First-principles data

compound, space group, theory, remark, result
intermetallic Mo3Cu, Immm, MACE-MPA-0 (machine-learned potential), -, unit-cell volume (Z = 2) 119.5 Å³
SiO2, P6422, PBEsol, -, unit cell volume (9 atoms) 124.3 Å³; volume per atom 13.81 Å³
AgSi2Bi2As, Cc, PBEsol, -, unit cell volume (24 atoms) 656.5 Å³
calcium thorium phosphide Ca2Th4P5, I4/mmm, r2SCAN, -, unit cell volume 1097 Å³; number of atoms in the cell 44
scandium indium sulfide ScInS3, Cmc21, optB86b-vdW, -, unit-cell volume 464.8 Å³; number of formula units Z 4
Pb4La2O7, P-1, r2SCAN+rVV10, -, cell volume 504.9 Å³; number of formula units Z 2
Ge7SSe5Te, R3m, r2SCAN, doubtful: it relaxed to a cell whose proportions differ from the given one's by over 8%, cell volume (hexagonal axes) 1006 Å³; number of atoms in the cell 42
YbNaP2S6, P-1, HSE06, -, cell volume (20 atoms) 452.2 Å³; volume per atom 22.61 Å³
intermetallic Mn4PdNi, Amm2, PBEsol, -, cell volume (Z = 2) 132.4 Å³
nickel zinc antimonide Ni9ZnSb2, P4/mmm, LDA, -, unit cell volume (Z = 1) 139.2 Å³
cesium nickel tin fluoride Cs2NiSnF6, Fm-3m, r2SCAN+U, -, conventional cell volume 700.0 Å³; number of atoms in the cell 40
rubidium titanium fluoride RbTiF5, P63/m, r2SCAN+U, -, unit cell volume 234.5 Å³; number of atoms in the cell 14
intermetallic HfTiNi2, P21/m, r2SCAN+rVV10, -, unit-cell volume 116.8 Å³; number of formula units Z 2
rhodium iridium bromide RhIrBr6, C2, r2SCAN+rVV10, -, volume of the unit cell 416.0 Å³; number of atoms in the cell 16
intermetallic TiW2, Fd-3m, r2SCAN, -, cell volume V (24 atoms) 412.1 Å³
bismuth gallium oxide BiGaO3, R3c, SevenNet-l3i5+D3(BJ) (machine-learned potential), -, "conventional cell volume (hexagonal axes, Z = 6) 364.8 Å³"
GdFe3B4O12, R32, r2SCAN+U, -, volume of the unit cell (hexagonal axes) 603.6 Å³; number of formula units Z 3; volume per atom 10.06 Å³
BiNb2S4, Pmc21, r2SCAN+rVV10, -, cell volume V (14 atoms) 326.2 Å³; volume per atom 23.30 Å³
intermetallic HfNb2Au, P4mm, r2SCAN, -, cell volume V 74.60 Å³; number of formula units Z 1; volume per atom 18.65 Å³
intermetallic HfNbCu2, R3m, r2SCAN, -, "volume of the conventional unit cell (hexagonal axes, Z = 39) 2416 Å³; volume per atom 15.49 Å³"
intermetallic CaNiSn3, I4mm, HISS+SOC, -, unit cell volume 233.7 Å³; number of atoms in the cell 10
gallium phosphide GaP, -, r2SCAN, -, unit cell volume 162.0 Å³; number of formula units Z 4
sodium silver aluminum sulfide NaAgAl2S4, I-4, r2SCAN, doubtful: two programs disagree under PBEsol, conventional cell volume (Z = 2) 351.1 Å³; volume per atom 21.94 Å³
LaGeAl3, I4mm, HSE06, -, unit-cell volume (Z = 2) 206.5 Å³; volume per atom 20.65 Å³
NbMoCo5Al, Amm2, r2SCAN+rVV10, -, cell volume 189.6 Å³; number of formula units Z 2; volume per atom 11.85 Å³
CeNaP2Se6, P21/c, PBE, -, volume of the unit cell (40 atoms) 1066 Å³
strontium zirconium lead oxide Sr2ZrPbO6, Fm-3m, r2SCAN, -, unit cell volume (Z = 4) 585.5 Å³
barium copper arsenide Ba2CuAs2, Cmc21, r2SCAN, -, volume of the conventional unit cell (20 atoms) 633.7 Å³
indium gallium aluminum nitride InGaAl2N4, Amm2, r2SCAN, -, unit-cell volume 190.0 Å³; number of formula units Z 2
hexagonal ZrO, -, r2SCAN-L, -, conventional cell volume 77.67 Å³; number of atoms in the cell 6
La2I3Cl3, P-6, r2SCAN, -, cell volume (8 atoms) 261.0 Å³; volume per atom 32.63 Å³
scandium tin nitride Sc6Sn2N, Fm-3m, PET-OMAD-S (machine-learned potential), -, cell volume V (Z = 4) 696.7 Å³